Calculated properties

According to r2SCAN meta-GGA, RbSr4(BO3)3 in Ama2, no. 40 has an energy above hull of 0.0 meV/atom, a cohesive energy of 6.05 eV/atom and a density of 4.41 g/cm³.